First-principles data

| Formula | Theory | Remark | Result |
|---|---|---|---|
| PtSi (011) (MnP type) covered by Pt (001) | r2SCAN+rVV10 | this method failed its lab check | W_sep 4.05 J m⁻²; adhesion energy Wad (capped at twice the metal's surface energy) 4.05 J m⁻²; equilibrium wetting angle θeq 52 degrees |
| Fdd2 Au2O3(010) on C2/m As2Te3(100) | r2SCAN+rVV10 | - | W_sep 1.40 J m⁻²; minimum interfacial distance 1.88 Å; interface dipole 1.31 eV |
| hexagonal MoN (10-10)/cubic Cu3Au (100) | r2SCAN+rVV10 | - | W_sep 2.86 J m⁻²; minimum interfacial distance 1.88 Å; work function difference (MoN minus Cu3Au) -0.359 eV |
| orthorhombic SrZrO3 (001)/tetragonal InGaP2 (100) [zincblende (110)] | r2SCAN+rVV10 | - | W_sep 1.28 J m⁻²; minimum interfacial distance 1.89 Å; interface dipole -1.32 eV |
| NiSi (011) (MnP type) covered by Sn (100) | r2SCAN+rVV10 | - | W_sep 1.76 J m⁻²; interfacial separation 2.04 Å |
| hexagonal CaIn2P2 (0001)/cubic Rb2Te (111) | r2SCAN+rVV10 | - | W_sep 0.47 J m⁻²; minimum interfacial distance 2.97 Å; interface dipole 3.42 eV |
| monoclinic MoO2 (010)/trigonal BaMg2Bi2 (0001) | r2SCAN+rVV10 | this method failed a lab check: work of separation | W_sep 0.96 J m⁻² |
| sulvanite-type Cu3VSe4 (110)/cubic Si (110), coincidence cell 2 | r2SCAN+rVV10 | - | W_sep 1.18 J m⁻²; minimum interfacial distance 2.27 Å; interface dipole -0.814 eV |